| Compound | Space group | Method | Result |
|---|---|---|---|
| Cs2BaMo2O8 | R-3m, no. 166 | r2SCAN+U | unit cell volume (hexagonal axes, Z = 3) 771.4 Å³ |
| CsMg3CdSb3 | Pmm2, no. 25 | MACE-MPA-0 (machine-learned potential) | unit cell volume (8 atoms) 265.7 Å³; volume per atom 33.21 Å³ |
| Ba7Zn8Hf(CO3)8F16 | P1 | r²SCAN | conventional cell volume 833.3 Å³; number of atoms in the cell 64; volume per atom 13.02 Å³ |
| VSn2S6 | R-3, no. 148 | r2SCAN+D3(BJ) | volume of the conventional unit cell (hexagonal axes) 576.3 Å³; number of formula units Z 3 |